| formula | method | remark | result |
|---|---|---|---|
| amorphous cobalt-niobium-tantalum (83 at.% Co, 12 at.% Nb and 5 at.% Ta) | r2SCAN | a learned potential made the glass; some cells are partly ordered | c$_v$ (harmonic, 500 K) 0.351 J/(g K); c$_v$ (harmonic, 600 K) 0.354 J/(g K) |
| non-crystalline SiB$_{7.5}$N$_{1.5}$ (2.356 g/cm3) | r²SCAN+rVV10 | a learned potential made the glass | c$_v$ (harmonic, 100 K) 0.194 J/(g K); c$_v$ (harmonic, 150 K) 0.408 J/(g K); c$_v$ (harmonic, 200 K) 0.630 J/(g K); c$_v$ (harmonic, 250 K) 0.834 J/(g K); c$_v$ (harmonic, 300 K) 1.01 J/(g K); c$_v$ (harmonic, 400 K) 1.27 J/(g K) |